DFT results

crystal	space group	system	theory	result
Na2MoO4	Cmcm	-	r²SCAN	modulus of rigidity (G) 19.8 GPa; E-modulus 51 GPa
shandite Rh3Sn2S2	R-3m	-	MACE-MPA-0 (machine-learned potential)	formation enthalpy -0.5 eV/atom
Ti2Hg2N	P-3m1	-	r²SCAN	crystallographic density D_x 10.86 g cm⁻³; formation energy with respect to competing phases 14 meV per atom; cohesive energy 3.92 eV/atom; total DOS at the Fermi energy 0.52 per eV per atom
AgSbF6	R-3	-	HSE	computed minimum direct energy gap 4.29 eV
RbAlSi	P4/nmm	(001) surface	GGA-PBE	surface energy γ 0.0 J/m^2
Ca2Ag11Al6	R-3m	-	r²SCAN	crystallographic density D_x 6.77 g cm⁻³; cohesive energy 3.20 eV/atom; total DOS at the Fermi energy 0.27 per eV per atom
NbGeSb	I4/mmm	-	GGA-PBE	atomic volume 20 A^3/atom
Ni9Sn	Cmmm	double counting: fixed, kelvin: 600	PBEsol+DMFT at 600 K with a fixed double counting	magnetic-ion contribution to the states at the poorer edge of the DMFT gap (0 if there is no gap or a wide band sets it) 0.0 %